DFT-r2SCAN predicts that TaNbNi in No. 69 has a volume of 15.5 Å³ per atom.
DFT-r2SCAN predicts that Mg2Ir3PdSn4 in No. 115 has a size of the Pd NMR quadrupolar coupling C_Q of 154 MHz and a highest NQR transition frequency for Pd of 46.3 MHz.